Simulation summary

At the rMS-RPBEl level, CaNiSnGe₂ (I4mm, #107) (remark: doubtful: it includes the strain energy of another functional's geometry) shows an enthalpy of formation of -0.40 eV atom⁻¹. At the r2SCAN+U level, BaCr₄Sb₂O₁₂ (I4/m, #87) shows an atomic volume of 12.2 Å³/atom. According to SevenNet-l3i5 (machine-learned potential), RuCo8 (I4/mmm) has an elastic tensor component C44 of 145.5 GPa, a Poisson's ratio (Hill) of 0.287, a polycrystalline longitudinal sound velocity of 5.266 km/s, a transverse acoustic velocity vT in polycrystalline form of 2.879 km/s and a θD^el of 426.1 K. At the HSE06 level, Ba₂CN₂BrI (Cm, #8) shows a computed energy gap of 4.91 eV. At the HSE06 level, CeIrAl₄Ga₂ (P4/mmm, #123) (+6.75% [110]/[001] shear strain) shows a mean density of states in a window of roughly ±0.2 eV centred on EF of 0.354 states/eV per atom, a strain energy Es of 18.78 meV per atom and a shear stress τ of 4.862 GPa. At the r²SCAN level, Rb₃Cr₂US₆ (C2/m, #12) shows a DOS at the Fermi level (SOC included) of 0.14 per eV per atom. According to r2SCAN + spin-orbit coupling, TiTaMoCo (P4mm, #99) has a m_orb(Mo) for M ∥ c of 0.006 μ_B and a m_orb(Co) for M ∥ c of 0.068 μ_B. According to r2SCAN+rVV10, a Tb₂O₂Te(103)/SnF₃(110) junction has a W_sep of 1.03 J m⁻², a shortest film–substrate distance of 2.22 Å and a potential step due to the interface dipole of -1.76 eV. At the r2SCAN+rVV10 level, 119Sn Mössbauer spectroscopy of CsSnAs (C2/m, #12) shows a Sn Mössbauer isomer shift with respect to CaSnO₃ or SnO₂ of 2.60 mm/s, a Mössbauer quadrupole splitting of tin of -1.75 mm/s, a Vzz(Sn) of 19.5 ×10²¹ V/m² and a Sn-site field-gradient asymmetry parameter of 0.74. At the r²SCAN level, Y2Pt4Ga5 (Fmmm) shows a reflection dip wavelength λ_dip of 420 nm and a reflectance at the dip minimum of 42 %. According to r²SCAN, ordered BeSn₀.₅Si₀.₅As₂ (I4̄, #82) ((110) biaxial strain, ε∥ = +1.6%, ε⊥ = 0) has a computed energy gap of 0.89 eV. According to r2SCAN+rVV10, Zr₅Te₆ (P3̄m1, #164) has a modulus of rigidity of 47.0 GPa, an elastic modulus of 117 GPa, a Poisson ratio (ν) of 0.25, a density of 7.14 g cm⁻³, a bulk modulus under hydrostatic loading of 78.0 GPa and a universal anisotropy factor AU of 0.60. According to r²SCAN, La₂RhIr₃ (R3̄m, #166) has a modulus of rigidity of 61.5 GPa, an elastic modulus of 165 GPa, a Poisson ratio (ν) of 0.34, a density of 14 g cm⁻³, a bulk modulus under hydrostatic loading of 176 GPa and a universal anisotropy factor AU of 0.30. At the HSE06 + spin-orbit coupling level, CaTiN2 (Pmmn) shows an a-axis Seebeck coefficient αa (undoped, T = 900 K) of -358 μV/K, a Seebeck coefficient Sb of the undoped material at 900 K of -347 μV/K and an undoped thermopower at 900 K with ∇T along c of 1209 μV/K. At the r2SCAN+rVV10 level, BiOBr/Bi₂Te₃ bilayer shows an areal binding energy of 11.77 meV/Å² and a vertical distance between the layers of 3.588 Å. According to HSE06, Gd₂Ni₂Sn (Immm, #71) has a computed energy gap of 0.00 eV.